First-principles data

Compound, Symmetry, System, Functional, Remark, Result
CuC₄N₁₀H₁₀Br₂, P1̄, -, r2SCAN+rVV10, -, Curie Weiss temperature -1.0 K
KPtSr₂YZn₃, Cm, -, r2SCAN+rVV10, -, volume 32.6 Å³ per atom
Cs₃H₅Zn, I4/mcm, missing Zn atom, r2SCAN with HSE06 band edges, further charges may be stable, transition level above valence band (+2/0) 1.63 eV; transition level below conduction band (+2/0) 2.08 eV; transition level above valence band (0/-2) 2.82 eV; transition level below conduction band (0/-2) 0.88 eV
Pd₇Se₂, P2₁/c, -, r²SCAN, -, mean Bader basin volume (Pd) 16.0 Å³; mean Bader basin volume (Se) 15.2 Å³
Ir₇Sc, Fm3̄m, -, r²SCAN, -, reflectance (450 nm) 68 %; reflectance (550 nm) 71 %; reflectance (633 nm) 71 %; reflectance (650 nm) 72 %
RhCu3Zn6, P21/m, -, r²SCAN, -, nearest neighbours (Cu–Zn) 2.50 Å; nearest neighbours (Rh–Zn) 2.58 Å; nearest neighbours (Zn–Zn) 2.60 Å
AgBr₆K₄, P4/mnc, -, r2SCAN+rVV10 shifted to the HSE06 gap, -, onset of direct absorption at 10 per μm 0.92 eV; efficiency of an ideal solar cell 0.5 μm thick by direct absorption 24.8 %
NaBC4O8, Cmcm, "(001) surface, ending in O over O and C", r²SCAN, -, filled surface states above valence top 0.24 eV; tensile surface stress averaged over directions 0.2 N/m
Ca2Pt5Ga4, Fmmm, -, r²SCAN, -, bulk modulus 120 GPa
Sr2YAg5S6, C2/m, "N on S's site, site 4i at 0.13 0 0.45", HSE, further charges may be stable, transition level above valence band (+1/-1) 0.29 eV; transition level below conduction band (+1/-1) 2.00 eV
AgCu₂In₂Ni, P3m1, "Pd-for-Ag substitution, 1/6 substitution", r²SCAN, -, lattice constant a 4.427 Å; lattice constant c 5.393 Å; mean distance from the doped site to its 14 nearest neighbours 2.868 Å; change in volume per atom -0.517 %
LaMgY₂, Immm, -, r²SCAN, -, electrons outside the atoms per formula unit 0.07